First-principles data

## Ga7K2Sn (space group P-4m2)
r²SCAN+rVV10 results
volume of the conventional unit cell: 222.5 Å³
number of formula units Z: 1

## C5Si4Zr (space group Imm2)
PET-MAD-S 1.6 (machine-learned potential) results
volume of the conventional unit cell (Z = 2): 227.7 Å³
volume per atom: 11.39 Å³

## AgLaLi2P2 (space group P-3m1)
PET-MAD-S 1.6 (machine-learned potential) results
volume of the conventional unit cell: 108.5 Å³
number of formula units Z: 1

## InN4ScY2 (space group I-4m2)
PBE+D2 results
volume of the conventional unit cell: 214.4 Å³
number of formula units Z: 2

## GeRu5Sc6 (space group Immm)
r2SCAN meta-GGA results
volume of the conventional unit cell (24 atoms): 398.6 Å³
volume per atom: 16.61 Å³

## SnGeSi6 (space group Pm)
GFN1-xTB (tight binding) results
volume of the conventional unit cell: 185.9 Å³
number of formula units Z: 1
volume per atom: 23.23 Å³

## AlBCu2S4 (space group I-4)
r²SCAN+rVV10 results
volume of the conventional unit cell: 256.0 Å³
number of atoms in the cell: 16
volume per atom: 16.00 Å³

## AuBr7C4Hf8P (space group Cm)
r2SCAN meta-GGA results
volume of the conventional unit cell (Z = 2): 893.8 Å³